{"formula": "Ca2CrTaO6 (calcium chromium tantalum oxide)", "sg": "I4/m, No. 87", "xc": "r2SCAN+U", "electric field gradient Vzz at Ca [×10²¹ V/m²]": -3.76, "ηQ(Ca)": 0.00, "magnitude of the Ca quadrupole coupling constant [MHz]": 3.71, "highest zero-field quadrupole resonance frequency of the Ca nuclei [MHz]": 0.794, "electric field gradient Vzz at Cr [×10²¹ V/m²]": -0.22, "ηQ(Cr)": 0.00}
{"formula": "YZrGe (yttrium zirconium germanide)", "sg": "P4/nmm, No. 129", "xc": "r²SCAN", "lowest optical-branch frequency at the BZ center (negative for an imaginary mode) [cm-1]": 102.7}
{"formula": "NpTi2O6 (neptunium titanium oxide)", "sg": "C2/m, No. 12", "xc": "HSE", "calculated energy gap [eV]": 3.4}
{"formula": "CuFeAlS4", "sg": "P4122", "xc": "r²SCAN", "electric field gradient Vzz at Cu [×10²¹ V/m²]": 1.65, "ηQ(Cu)": 0.79, "magnitude of the Cu quadrupole coupling constant [MHz]": 8.75, "highest zero-field quadrupole resonance frequency of the Cu nuclei [MHz]": 4.81, "electric field gradient Vzz at Fe [×10²¹ V/m²]": 12.6, "ηQ(Fe)": 0.43}
{"formula": "Ra2YbPuO6 (radium ytterbium plutonium oxide)", "sg": "Fm-3m, No. 225", "xc": "r2SCAN+U", "Pu 5f electron count per atom (filled states)": 4.6, "mean energy of the filled plutonium 5f states measured from the valence band edge [eV]": -1.77, "O 2p electron count per atom (filled states)": 4.9, "mean energy of the filled oxygen 2p states measured from the valence band edge [eV]": -2.22}
{"formula": "Li4InAsO6", "sg": "C2, No. 5", "case": "point defect Li_In, growth conditions giving the lowest defect formation energy", "xc": "r2SCAN with HSE06 band edges", "formation energy for EF in the middle of the band gap [eV]": 0.00}
{"formula": "In2Al3N2Sb3", "sg": "R3m, No. 160", "xc": "HSE", "volume per atom [Å³/atom]": 23}
{"formula": "RbAgTe (rubidium silver telluride)", "sg": "Pmma, No. 51", "xc": "r²SCAN", "shear modulus [GPa]": 7, "E-modulus [GPa]": 19}
{"formula": "SrRuOsO6 (strontium ruthenium osmium oxide)", "sg": "P312, No. 149", "case": "point defect S_O, doped with 16.7% sulfur", "xc": "WC", "remark": "doubtful: a missing or small moment may come from starting with too little spin, or none", "calculated energy separation between the highest filled and lowest empty states [eV]": 0.017}
{"formula": "Hf3Sb on top of a-Al2O3", "xc": "r2SCAN with HSE06 band edges", "remark": "a learned potential made the glass; doubtful", "p-type barrier height [eV]": 4.63}
{"formula": "K2PtTe2 (potassium platinum telluride)", "sg": "Immm, No. 71", "case": "(011) face, K-terminated, with Te beneath", "xc": "r2SCAN+rVV10", "shift of the outer K atoms toward the vacuum, relative to the slab midplane [Å]": -0.16}
{"formula": "TiNb7Si8O32", "sg": "I-42m", "xc": "HSE", "calculated energy gap [eV]": 0.0}